Computed values

Calculations on Pd3Hf2Mg in P-3m1, trigonal with DFT (r2SCAN) yield a Fermi-level density of states of 0.59 per eV per atom.

With r2SCAN+rVV10 with HSE06 band edges, we obtain for the v_{Ag} defect in InMg2AgTe4 in I-42m, tetragonal (growth conditions giving the lowest defect formation energy) (remark: further charges may be stable) a defect formation energy at mid-gap of 0.34 eV.